First-principles data

1. HfTa2C2 [Immm]: PET-MAD-S 1.6 (machine-learned potential) conventional cell volume (Z = 2) 135.6 Å³
2. Mg6In2N [P4/mmm]: r2SCAN conventional cell volume 171.2 Å³, number of formula units Z 1, volume per atom 19.02 Å³